DFT results

[r²SCAN+SOC] SnRhLu [P31m], Ag atom occupying a Rh lattice site (next to 6 Lu and 3 Sn), 1 out of 9 (remark: doubtful: it includes the strain energy of another functional's geometry): energy of substitution = 0.94 eV
[r²SCAN+U] cesium tetrafluoromanganate(II) [I4/mmm]: net magnetic moment μ = 0.00 μ_B/atom
[r²SCAN+rVV10 with HSE06 band edges] GaIn2BiS6 [P21/m], Sn atom occupying a Bi lattice site: E_ZPL (electron capture, initial charge 0) = 1.61 eV, relaxation energy for electron capture in charge state 0 = 0.40 eV, average phonon energy ⟨ħω⟩ for electron trapping at a defect of charge 0 = 28 meV, lower bound to the Huang-Rhys S factor for electron capture at a centre in charge state 0 = 14.5, classical energy barrier to non-radiative electron capture by the defect in charge state 0 = 0.90 eV, free-to-bound emission peak (radiative electron capture, initial q = 0) = 1.20 eV
[r²SCAN+rVV10] CoBa2O3 [Immm]: largest site-resolved magnetic moment = 2.35 μB, net magnetization = 0.00 T, energetic preference for ferromagnetism over the lowest-lying alternative ordering = -8 meV per magnetic atom
[r2SCAN meta-GGA] La2Ni [C2/m]: formation energy per atom = -0.19 eV atom⁻¹
[r²SCAN+rVV10 with HSE06 band edges] CdI2-type zirconium diselenide, Hf atom occupying a Zr lattice site, in the growth environment that most promotes this defect: formation energy at the VBM for charge state 0 = -0.01 eV
[r2SCAN meta-GGA] Co4Ca3As4 [I-43m]: volume = 17.4 A^3/atom
[r2SCAN meta-GGA] L10 FeNi, (110) biaxial strain, ε∥ = +1.5%, ε⊥ = 0: min. optical phonon freq. at Γ (imag. as negative) = 196.9 cm^-1
[BEEF-vdW] SbBPAs [R3m]: formation energy per atom = 0.01 eV atom⁻¹
[r2SCAN meta-GGA] Zr3PSe3 [P21/m] (remark: metallic, and in good metals electrons carry most of the heat): K/μ = 1.54, longitudinal speed of sound = 4.85 km s⁻¹, S-wave velocity VS = 2.86 km s⁻¹, Debye velocity = 3.17 km s⁻¹, TD = 335 K, minimum lattice thermal conductivity = 0.74 W/m-K
[r2SCAN meta-GGA] Cu3CrS4 [P-43m]: site-projected magnetic moment of Cu = -0.07 μB, site-projected magnetic moment of Cr = 1.35 μB, site-projected magnetic moment of S = -0.05 μB
[r2SCAN meta-GGA] bismuth antimonide [Pnma]: G = 11 GPa, modulus of elasticity in tension = 28 GPa